Calculated properties

Q: What does SevenNet-0 (machine-learned potential) give for Ca2Ba2O2SeTe (space group P3m1)?
A: The unit cell volume (Z = 1) is 238.6 Å³.

Q: What does DFT (PBEsol) give for SnNbSr2O6 (space group I4/m)?
A: The unit cell volume (Z = 2) is 272.5 Å³.